Simulation summary

Q: What does r2SCAN+rVV10 shifted to the HSE06 gap give for the thallium silver mercury chloride TlAgHg₂Cl₈ in P1̄?
A: The n(0) is 2.03, the electronic dielectric constant is 4.11, the n(589 nm) is 2.14, the birefringence in the long-wavelength limit is 0.171, the Δn at 589 nm is 0.201 and the threshold energy for direct absorption of 1 per micrometer is 2.48 eV.

Q: What does r2SCAN shifted to the HSE06 gap give for Dy2Si2O7 in P-1?
A: The n(0) is 1.77, the electronic dielectric constant is 3.15, the n(589 nm) is 1.79, the birefringence in the long-wavelength limit is 0.029, the Δn at 589 nm is 0.030 and the Abbe's number is 65.

Q: What does r2SCAN+rVV10 shifted to the HSE06 gap give for Hg₂Cr₂O₈·H₂O in C2/c?
A: The n(0) is 2.16, the electronic dielectric constant is 4.67, the n(589 nm) is 2.26, the birefringence in the long-wavelength limit is 0.114, the Δn at 589 nm is 0.122 and the Abbe's number is 15.

Task: estimate the r2SCAN+rVV10 shifted to the HSE06 gap result for the cesium tin antimonide Cs₂SnSb₂ in Ibam.
Answer: n(0) 2.68, electronic dielectric constant 7.20, n(589 nm) 3.03, birefringence in the long-wavelength limit 0.424, Δn at 589 nm 0.554 and threshold energy for direct absorption of 1 per micrometer 1.48 eV

Task: estimate the r2SCAN shifted to the HSE06 gap result for the cesium calcium fluoride Cs₆CaF₈ in R3̄.
Answer: n(0) 1.53, electronic dielectric constant 2.33, n(589 nm) 1.54, birefringence in the long-wavelength limit 0.004, Δn at 589 nm 0.005 and Abbe's number 75

Q: What does r2SCAN shifted to the HSE06 gap give for the barium aluminum niobium oxide Ba₂AlNbO₆ in R3̄m?
A: The n(0) is 2.04, the electronic dielectric constant is 4.15, the n(589 nm) is 2.08, the birefringence in the long-wavelength limit is 0.003, the Δn at 589 nm is 0.003 and the Abbe's number is 33.

Task: estimate the r2SCAN+rVV10 shifted to the HSE06 gap result for C₂₁H₁₅BiO₆ in R3.
Answer: n(0) 1.86, electronic dielectric constant 3.47, n(589 nm) 1.92, birefringence in the long-wavelength limit 0.188, Δn at 589 nm 0.211 and Abbe's number 20

Q: What does r2SCAN+U shifted to the HSE06 gap give for ZnMnGeO₄ in Pnma?
A: The n(0) is 1.87, the electronic dielectric constant is 3.51, the n(589 nm) is 1.91, the birefringence in the long-wavelength limit is 0.064, the Δn at 589 nm is 0.066 and the Abbe's number is 30.

Q: What does r2SCAN+rVV10 shifted to the HSE06 gap give for the rubidium copper chloride Rb₂CuCl₄ in P4/mmm?
A: The n(0) is 1.63, the electronic dielectric constant is 2.66, the n(589 nm) is 1.68, the birefringence in the long-wavelength limit is 0.146, the Δn at 589 nm is 0.194 and the Abbe's number is 12.

Q: What does r2SCAN+rVV10 shifted to the HSE06 gap give for the cesium indium aluminum selenide Cs₂InAlSe₄ in C2?
A: The n(0) is 2.08, the electronic dielectric constant is 4.34, the n(589 nm) is 2.18, the birefringence in the long-wavelength limit is 0.116, the Δn at 589 nm is 0.130 and the Abbe's number is 16.

Q: What does r2SCAN+U shifted to the HSE06 gap give for NiMnO(BO3) in Pc?
A: The n(0) is 2.06, the electronic dielectric constant is 4.25, the n(589 nm) is 2.22, the birefringence in the long-wavelength limit is 0.214, the Δn at 589 nm is 0.315 and the threshold energy for direct absorption of 1 per micrometer is 2.35 eV.

Q: What does r2SCAN shifted to the HSE06 gap give for Zr2FePdBi2 in I-42d?
A: The n(0) is 4.38, the electronic dielectric constant is 19.2, the n(589 nm) is 5.82, the birefringence in the long-wavelength limit is 0.007, the Δn at 589 nm is 0.175 and the threshold energy for direct absorption of 1 per micrometer is 1.65 eV.